First-principles data

formula, space group, system, functional, remark, result
Ba₂Pd₄ZnSb₃, #115, -, r²SCAN, -, volume-normalised absorption cross-section of a small spherical particle in water over 400–700 nm 28 μm²/μm³; volume-normalised absorption cross-section of a small spherical particle in water over 700–1350 nm 7.6 μm²/μm³
GdTa₀.₂₅Nb₀.₇₅O₄, #15, configurationally random alloy, r²SCAN, -, E_mix 0.3 meV/atom; symmetric Margules parameter W 0.010 eV per shared site; net magnetic spin moment μ_spin 0.00 Bohr magnetons per atom; density 7.34 g/cc; relative excess volume V^E/V_Vegard 0.0 %
PbYCuS3, Pnma, at 300 K, r²SCAN, -, phonon frequency below which 50% of the heat is carried for a grain size of 100 nm 90 cm⁻¹; phonon frequency below which 90% of the heat is carried for a grain size of 100 nm 158 cm⁻¹
ordered Sr₀.₅Ca₀.₅MgF₄, #82, "Va(F) defect, Wyckoff position 8g (0.18, 0.75, 0.83), chemical potential limit giving the lowest defect formation energy", r2SCAN with HSE06 band edges, "From another starting structure this defect rearranged the whole cell, so a lower form exists, its energies are upper limits, and its levels may be wrong", formation energy E_f of the defect with charge +1 for a Fermi level at the top of the valence band -6.44 eV; formation energy E_f of the defect with charge 0 for a Fermi level at the top of the valence band 1.17 eV; formation energy E_f of the defect with charge -1 for a Fermi level at the top of the valence band 8.79 eV
ordered W₀.₇₅Mo₀.₂₅S₂, #187, T = 300 K, r2SCAN+rVV10, -, "lattice thermal conductivity (κl) along [100] 180 W/(m·K); κL,b 180 W/(m·K); κL along c 1.8 W/(m·K)"
InGaSe3, Cmc21, "sheet, 2 layers", HSEsol, -, electron effective mass 0.18 m_0
CaCoGa₃, #107, -, r²SCAN, -, shortest Co–Ga distance 2.32 Å; shortest Ca–Ga distance 3.12 Å
In₂P₂S₆, #7, -, r2SCAN+rVV10, -, valence-band separation Ev1 − Ev2 0.53 eV
Cs₃PtO₄, #139, "(100) face, d_slab = 10.1 Å", r²SCAN, -, mean NN distance 2.286 Å; slab thickness between the outermost nuclei 9.149 Å; shortest nearest-neighbor distance 1.839 Å
Sc₆Co₂Ge, #71, -, r²SCAN, -, per-atom electron population of the occupied Ge(4p) states 3.5; occupied Ge 4p band center relative to the Fermi level -2.64 eV
BiZn₂IrO₈, #65, -, r²SCAN, -, plasma energy 1.11 eV; root-mean-square Fermi velocity 2.03 ×10⁵ m/s; resistivity–mean free path product (ρλ) 84.8 ×10⁻¹⁶ Ω m²; lowest free-carrier plasma energy 0.75 eV; maximum Drude plasma frequency 1.36 eV; best-axis ρλ 62.0 ×10⁻¹⁶ Ω m²
Cs₂Sc₂NpS₆, #12, -, r2SCAN+rVV10 shifted to the HSE06 gap, -, long-wavelength refractive index 2.16; optical permittivity ε_opt 4.66; n(589 nm) 2.25; long-wavelength birefringence 0.151; optical anisotropy Δn (589 nm) 0.191; constringence 16